DFT results

crystal & space group & functional & result \\
\hline
Lu$_{4}$P$_{3}$Bi & No. 221 & GGA-PBEsol & formation energy per atom -1.2 eV per atom \\
gold scandium sulfide AuSc$_{6}$S$_{4}$ & No. 63 & r²SCAN & mean Bader basin volume V$_{Bader}$ of Au 37.1 Å³; mean Bader basin volume V$_{Bader}$ of Sc 12.1 Å³; mean Bader basin volume V$_{Bader}$ of S 24.6 Å³ \\
intermetallic VW & No. 227 & r²SCAN & magnetic moment 0.0 μ_B/atom \\
intermetallic Ag$_{4}$Zn$_{2}$Al$_{3}$ & No. 12 & r²SCAN & electric field gradient V$_{zz}$ at Zn 1.85 ×10²¹ V/m²; (V$_{xx}$ − V$_{yy}$)/V$_{zz}$ at the Zn site 0.51; Zn quadrupolar coupling magnitude 5.46 MHz; maximum zinc nuclear quadrupole resonance (NQR) frequency 1.56 MHz \\